formula, theory, result
c-BN(110) on an InN(10-10) substrate, r²SCAN+rVV10, work of interfacial separation 1.23 J/m²; shortest interatomic distance across the interface 1.60 Å; interface dipole (ID) 1.22 eV
"SnO2(110) on a Ca4Bi2O(001) substrate, lattice match 2", r²SCAN+rVV10, work of interfacial separation 1.31 J/m²; shortest interatomic distance across the interface 2.25 Å